r²SCAN+U run on K₃Tl₃NiF₈ (potassium thallium nickel fluoride) in R3̄m finished: energy above hull (E_hull) = 65 meV per atom, mass density = 5.23 g/cm³, formation energy E_f calculated with spin–orbit coupling (SOC) = -2.337 eV per atom
r²SCAN run on YCaBaSbO₆ in F4̄3m finished: energy above hull (E_hull) = 105 meV per atom, atomization energy per atom = 5.63 eV per atom, mass density = 5.55 g/cm³, formation energy E_f calculated with spin–orbit coupling (SOC) = -2.840 eV per atom
r²SCAN+U run on CsCeCo₂F₈ (cesium cerium cobalt fluoride) in R3̄ finished: energy above hull (E_hull) = 135 meV per atom, mass density = 4.33 g/cm³
r²SCAN+rVV10 run on K₂MnSe₂ (potassium manganese selenide) in Ibam finished: energy above hull (E_hull) = 0.0 meV per atom, atomization energy per atom = 3.43 eV per atom, mass density = 3.29 g/cm³
r²SCAN+rVV10 run on ZnIO₄H in Cc finished: energy above hull (E_hull) = 56 meV per atom, atomization energy per atom = 3.26 eV per atom, mass density = 4.44 g/cm³, formation energy E_f calculated with spin–orbit coupling (SOC) = -0.845 eV per atom
r²SCAN run on Y₃ReO₇ (yttrium rhenium oxide) in C222₁ finished: energy above hull (E_hull) = 24 meV per atom, atomization energy per atom = 6.83 eV per atom, mass density = 6.48 g/cm³, formation energy E_f calculated with spin–orbit coupling (SOC) = -3.209 eV per atom
r²SCAN+rVV10 run on K₂CaSnSe₄ (potassium calcium tin selenide) in I4̄2m finished: energy above hull (E_hull) = 32 meV per atom, atomization energy per atom = 3.63 eV per atom, mass density = 4.00 g/cm³, formation energy E_f calculated with spin–orbit coupling (SOC) = -1.340 eV per atom
r²SCAN+rVV10 run on NpCs₂Br₄Cl₂ in C2/m finished: energy above hull (E_hull) = 7 meV per atom, atomization energy per atom = 3.75 eV per atom, mass density = 4.72 g/cm³, formation energy E_f calculated with spin–orbit coupling (SOC) = -2.082 eV per atom